Simulation summary

Q: What does PET-OMat-S (machine-learned potential) give for Ti6CN5 [C2/m]?
A: The unit cell volume is 233.4 Å³ and the number of formula units Z is 2.

Task: estimate the r2SCAN+U result for dicobalt trioxide [R-3].
Answer: unit cell volume (hexagonal axes, Z = 6) 271.8 Å³

Task: estimate the r²SCAN result for ZnCdGa4O8 [C2/m].
Answer: unit-cell volume 302.9 Å³, number of formula units Z 2 and volume per atom 10.82 Å³

Q: What does r2SCAN+rVV10 give for Pd2Cu3 [C2/m]?
A: The cell volume (Z = 2) is 127.8 Å³.

Task: estimate the PET-OMAD-S (machine-learned potential) result for ordered Sn0.1Si0.9 [I-4m2].
Answer: unit cell volume (20 atoms) 425.3 Å³ and volume per atom 21.26 Å³

Task: estimate the LDA result for ScIrBi [F-43m].
Answer: volume of the unit cell 258.5 Å³ and number of atoms in the cell 12

Q: What does PBEsol give for Na4CuPdF8 [P-1]?
A: The volume of the unit cell is 179.2 Å³ and the number of atoms in the cell is 14.

Q: What does optB88-vdW give for CsTl2TaSe4 [I-42m]?
A: The unit-cell volume (Z = 2) is 555.7 Å³ and the volume per atom is 34.73 Å³.

Task: estimate the PET-OMat-S (machine-learned potential) result for cubic cadmium difluoride.
Answer: volume of the unit cell (12 atoms) 165.6 Å³

Task: estimate the LDA result for Pt3Li3ZnGe [Pmm2].
Answer: cell volume V 108.4 Å³ and number of formula units Z 1

Q: What does r2SCAN+D3(BJ) give for La2SeSTe4 [Amm2]?
A: The unit-cell volume is 467.1 Å³ and the number of formula units Z is 2.

Q: What does PET-MAD-S 1.6 (machine-learned potential) give for Hf5ZrCN5 [Cm]?
A: The volume of the unit cell is 285.0 Å³ and the number of formula units Z is 2.